Computed values

Compound  Symmetry  Theory  Remark  Result
O12 Rb2 Ru1 Ta3  R-3m  r²SCAN  -  other spins edge below the valence band top 0.50 eV; other spins edge above the conduction band bottom 0.33 eV
F7 Sr1 Ta1  P2_1/m  r²SCAN  -  Frohlich binding (hole) 510 meV; Frohlich binding (electron) 783 meV
C24H20Mn3N10O10  P-1  r2SCAN+rVV10  -  energy above hull 233 meV/atom; cohesive energy 5.12 eV/atom; density 1.89 g/cm³
H1 Rh1 S2  Pmn2_1  HSE06+D3(BJ)  -  lowest optical phonon at the zone centre (negative if imaginary) 105.7 cm⁻¹
BiCuMo2O8  P1  r²SCAN  signs depend on the cell's orientation  second-harmonic coefficient (d11) -45.8 pm/V; second-harmonic coefficient (d16) 38.8 pm/V; second-harmonic coefficient (d31) 15.2 pm/V; second-harmonic coefficient (d12) 15.1 pm/V; second-harmonic coefficient (d22) -11.2 pm/V; second-harmonic coefficient (d32) -8.45 pm/V
Ca3 Ge3 Rh1  Cmcm  r²SCAN  -  permittivity at 633 nm (ε1) 3.3; permittivity at 633 nm (ε2) 21
Sc4CoBi  C2/c  r²SCAN  -  field gradient Vzz (Co) -2.43 ×10²¹ V/m²; field gradient's asymmetry (Co) 0.78; quadrupole coupling size (Co) 24.7 MHz; highest NQR line (Co) 4.95 MHz; field gradient Vzz (Bi) 27.3 ×10²¹ V/m²; field gradient's asymmetry (Bi) 0.23
S4 Se2 Sn2 Zr1  P3m1  r2SCAN+rVV10  -  volume 23.9 Å³ per atom